{"formula": "BaSr5Au4 intermetallic", "sg": "C2/m, #12", "xc": "r2SCAN", "hull distance [meV/atom]": 81, "cohesive energy per atom [eV/atom]": 3.08, "electronic density of states at the Fermi level N(EF) [per eV per atom]": 0.71, "γ_band [mJ/(mol K²)]": 16.7, "density [g cm⁻³]": 6.60, "spin-orbit-corrected formation energy per atom [eV/atom]": -0.609}
{"formula": "TaNb3V intermetallic", "sg": "C2/m, #12", "xc": "r2SCAN", "hull distance [meV/atom]": 66, "cohesive energy per atom [eV/atom]": 6.36, "electronic density of states at the Fermi level N(EF) [per eV per atom]": 1.07, "γ_band [mJ/(mol K²)]": 12.55, "density [g cm⁻³]": 9.76, "spin-orbit-corrected formation energy per atom [eV/atom]": 0.022}
{"formula": "ScV4Ru5 intermetallic", "sg": "P4/mmm, #123", "xc": "r2SCAN", "hull distance [meV/atom]": 21, "cohesive energy per atom [eV/atom]": 5.80, "electronic density of states at the Fermi level N(EF) [per eV per atom]": 0.91, "γ_band [mJ/(mol K²)]": 21.4, "density [g cm⁻³]": 8.97}
{"formula": "RhPd3Cu2", "sg": "P4/mmm", "xc": "r2SCAN", "hull distance [meV/atom]": 44, "cohesive energy per atom [eV/atom]": 4.29, "electronic density of states at the Fermi level N(EF) [per eV per atom]": 0.57, "γ_band [mJ/(mol K²)]": 8.10, "density [g cm⁻³]": 11.12}